Computed values

DD-r²SCANH with spin-orbit coupling run on barium thiocyanate (Ba(SCN)2) [C2/m] finished: excess of the smallest direct bandgap over the fundamental bandgap at the DD-r2SCANH level = 0.05 eV
DD-r²SCANH with spin-orbit coupling run on cesium calcium tin oxide Cs2CaSnO4 [Pnma] finished: excess of the smallest direct bandgap over the fundamental bandgap at the DD-r2SCANH level = 0.00 eV
DD-r²SCANH with spin-orbit coupling run on Rb2AgAsCl6 [Fm-3m] finished: excess of the smallest direct bandgap over the fundamental bandgap at the DD-r2SCANH level = 1.16 eV
DD-r²SCANH with spin-orbit coupling run on LuO(OH) [P21/m] finished: excess of the smallest direct bandgap over the fundamental bandgap at the DD-r2SCANH level = 0.01 eV
DD-r²SCANH with spin-orbit coupling run on calcium bismuth oxide Ca4Bi2O [I4/mmm] finished: excess of the smallest direct bandgap over the fundamental bandgap at the DD-r2SCANH level = 0.33 eV
DD-r²SCANH with spin-orbit coupling run on Ba3SbI3 [Pm-3m] finished: excess of the smallest direct bandgap over the fundamental bandgap at the DD-r2SCANH level = 0.00 eV
DD-r²SCANH with spin-orbit coupling run on KPb3(B3O6)(SO4)2 [P3] finished: excess of the smallest direct bandgap over the fundamental bandgap at the DD-r2SCANH level = 0.29 eV
DD-r²SCANH run on CaSO4 [P6222] finished: excess of the smallest direct bandgap over the fundamental bandgap at the DD-r2SCANH level = 0.00 eV